| crystal | space group | case | functional | remark | result |
|---|---|---|---|---|---|
| FeIr6Cu | P4/mmm, No. 123 | - | rVV10 | - | magnetic moment 0.4 μ_B/atom |
| olivine-type Mg2SiS4 | - | Si vacancy (VSi) | r²SCAN with HSE06 band edges | further charges may be stable | unpaired electron count at charge +2 0.00; unpaired electron count at charge +1 1; unpaired electron count at charge 0 0.00; unpaired electron count at charge -3 1; unpaired electron count at charge -4 0.00 |
| ZnICl | Cmmm, No. 65 | - | r²SCAN+rVV10 | - | ΔE_hull 20 meV per atom; cohesive energy (E_coh) 2.51 eV/atom; mass per unit volume 4.03 g/cc; formation energy with SOC -1.019 eV/atom |
| Sc7V9O24 | P1, No. 1 | - | r²SCAN+U | - | Sc 3d electron count per atom (filled states) 1.2; mean energy of the filled scandium 3d states measured from the valence band edge -4.83 eV; V 3d electron count per atom (filled states) 3.1; mean energy of the filled vanadium 3d states measured from the valence band edge -2.58 eV; O 2p electron count per atom (filled states) 5.0; mean energy of the filled oxygen 2p states measured from the valence band edge -4.46 eV |